First-principles data

AlCo on amorphous Al2O3
functional: r²SCAN
remark: a learned potential made the glass
workfunction of the detached gate metal: 4.15 eV
W_sep (unrelaxed): 1.94 J m⁻²